Calculated properties

## O3SiZn in C2/m, no. 12
PET-OMat-S (machine-learned potential) results
lowest ω_opt(Γ) (< 0 if imaginary): 108.2 cm⁻¹
κl,avg (300 K): 8.331 W/m·K
isotropic average of the lattice thermal conductivity tensor at 300 K in the absence of isotopic disorder: 8.437 W/m·K

## Lu2N in I4_1/amd, no. 141
PBEsol results
lowest ω_opt(Γ) (< 0 if imaginary): 101.3 cm⁻¹

## ScYN2 in Cmmm
PET-OMAD-S (machine-learned potential) results
lowest ω_opt(Γ) (< 0 if imaginary): 73.32 cm⁻¹

## Hg3SSe2 in P3m1, no. 156, P = 8 GPa
PET-OMat-S (machine-learned potential) results
lowest ω_opt(Γ) (< 0 if imaginary): 10.78 cm⁻¹

## In3N2PY6 in C2/m, no. 12
PBEsol results
lowest ω_opt(Γ) (< 0 if imaginary): 54.76 cm⁻¹

## PdTa in P4/mmm, no. 123
AM05 results
lowest ω_opt(Γ) (< 0 if imaginary): 132.5 cm⁻¹

## Be3MgSe3Te in Pmm2, no. 25
PBEsol results
lowest ω_opt(Γ) (< 0 if imaginary): 67.34 cm⁻¹
relative permittivity εr (electronic contribution, averaged over directions): 6.189
long-wavelength refractive index n∞ averaged over polarisation directions: 2.488

## CrGa2 in P6/mmm, no. 191
HISS results
lowest ω_opt(Γ) (< 0 if imaginary): 43.73 cm⁻¹

## F6SrTi in R-3m, no. 166, (0001) in-plane biaxial strain of -2.25%, no out-of-plane cell relaxation
SOGGA results
lowest ω_opt(Γ) (< 0 if imaginary): -73.54 cm⁻¹
relative permittivity εr (electronic contribution, averaged over directions): 2.754
long-wavelength refractive index n∞ averaged over polarisation directions: 1.660
ne − no: 0.043

## CuSSe2SnY in Cc, no. 9, under biaxial strain of +2.4% in the (100) plane
r2SCAN results
lowest ω_opt(Γ) (< 0 if imaginary): 47.39 cm⁻¹
relative permittivity εr (electronic contribution, averaged over directions): 8.498
long-wavelength refractive index n∞ averaged over polarisation directions: 2.915

## O4Ru in C2/c, no. 15
r²SCAN+D3(BJ) results
lowest ω_opt(Γ) (< 0 if imaginary): 50.93 cm⁻¹

## Cl6SnZr in R-3, no. 148
r2SCAN results
lowest ω_opt(Γ) (< 0 if imaginary): 39.47 cm⁻¹